Simulation summary

Compound, Space group, Case, Functional, Remark, Result
monoclinic In3GaTe2SeS, #8, +6.75% shear strain between [001] and [010], HSE06+D3(BJ), without LO-TO splitting, ω_max(Γ) 296 cm⁻¹
orthorhombic Ca3YTe4, #65, -, r²SCAN+rVV10, -, total DOS at the Fermi energy calculated with SOC 0.28 per eV per atom
tetragonal Zr2N, #141, -, r2SCAN, -, high-energy cut-off of the phonon spectrum 66 meV
hexagonal CaGeSeO6, #188, (10-11) surface, r2SCAN, -, surface energy 1.10 J m-2